First-principles data

Ti2Pd2GaBi(110) surface (space group I-42d), film 4.3 angstroms in thickness
functional: optB88-vdW
surface ionization energy: 4.2 eV

C2/m NbSb2(001) on Fd-3m La2Sn2O7(100)
functional: r2SCAN+rVV10
shortest distance across: 1.90 Å

Bi3RuMn2O9 (space group C2/m)
functional: PET-OMat-S (machine-learned potential)
remark: without LO-TO splitting
highest zone-center phonon: 634 cm⁻¹

ScIr2Ga7 (space group I4/mmm)
functional: DFT (r2SCAN)
states at the Fermi level per eV per atom of its element (Sc 3d): 0.75
states at the Fermi level per eV per atom of its element (Ir 5d): 0.57
states at the Fermi level per eV per atom of its element (Ga 4s): 0.050
states at the Fermi level per eV per atom of its element (Ga 4p): 0.28

SrMgB2O5(100) surface (space group P21/c), terminated by O over O and MgB, from the bulk band edges
functional: hybrid DFT (HSE06)
surface ionization energy: 7.3 eV

YMg3Ni7Rh (space group R3m)
functional: DFT (r2SCAN)
states at the Fermi level: 0.88 per eV per atom

La2MgS4 (space group Pnma), absolute temperature 300 K
functional: r2SCAN+rVV10
frequency below which heat is carried (50%): 33 cm-1
frequency below which heat is carried (90%): 99 cm-1

Mg12RuIn6 (space group R-3)
functional: DFT (r2SCAN)
reflectance (450 nm): 76 %
reflectance (550 nm): 74 %
reflectance (633 nm): 74 %
reflectance (650 nm): 73 %